Simulation summary

* TaPt2 (Cmcm), (110) surface: DFT-r2SCAN specific surface energy 2.44 J m⁻²
* tantalum dioxide (Pbca): DFT-r2SCAN modulus of rigidity 103 GPa, elastic modulus (E) 268 GPa, Poisson's ratio σ 0.30, calculated density 10.2 g/cm3, incompressibility K 216 GPa, universal elastic anisotropy (A_U) 1.2; vs measured: TaO2 (tetragonal, P42/mnm): density 10 g/cm³ (298 K)
* Mn2Pd4InSb (manganese palladium indium antimonide) (R-3m): DFT-r2SCAN ΔE_f -0.51 eV/atom
* Hf-Mn-Co compound Hf8MnCo2 (C2/m): DFT-r2SCAN bare Drude plasma energy 2.57 eV, smallest principal Drude plasma energy ħω_p 2.37 eV, lowest volume plasmon energy E_p 17.41 eV, α_s (opaque sample) 45 %, daylight transmittance of a 10 nm film 17 %, bandwidth of hyperbolic dispersion 0.00 eV